| Formula | Space group | Case | Method | Remark | Result |
|---|---|---|---|---|---|
| rhombohedral YMg2AsO6 | R3, rhombohedral | R3 ordering, 46% unlike pairs | MACE-MPA-0 (machine-learned potential) | - | energy relative to the R3 order with 100% unlike pairs -14.14 meV/atom |
| TiO2(110) [P4_2/mnm]/orthorhombic PtO2(100) interface, coincidence cell 2 | - | - | r2SCAN+rVV10 | - | work of separation 1.36 J/m²; shortest distance across 1.94 Å; interface dipole -0.872 eV |
| monoclinic Y5O10Se2Cl3 | C2/m, monoclinic | - | DFT (r2SCAN) | - | nearest neighbours (Se–O) 1.66 Å; nearest neighbours (Y–O) 2.18 Å; nearest neighbours (Y–Cl) 2.82 Å |
| tetragonal Ga3Ir4Sr2Ge | P-4m2, tetragonal | - | DFT (r2SCAN) | - | elastic constant (C11) 176 GPa; elastic constant (C12) 80.5 GPa; elastic constant (C13) 108 GPa; elastic constant (C33) 169 GPa; elastic constant (C44) 42.3 GPa; elastic constant (C66) 37.7 GPa |
| rhombohedral Ga2Se3O12 | R-3, rhombohedral | - | DFT (r2SCAN) | - | nearest neighbours (Se–O) 1.63 Å; nearest neighbours (Ga–O) 1.96 Å |
| Ca4Pt4ZnCd | Pmmm | 1 + 1 superlattice | hybrid DFT (HSE06) | - | formation energy -0.9 eV/atom |
| orthorhombic Ni3La4Si | Pmm2, orthorhombic | - | DFT (r2SCAN) | - | elastic constant (C44) 19.0 GPa; elastic constant (C55) 12.3 GPa; elastic constant (C66) 25.0 GPa |
| Mg2GeO4 | Fd-3m | self-trapped electron | DFT (r2SCAN) | no self-trapped carrier was found | trapping energy 0.00 eV |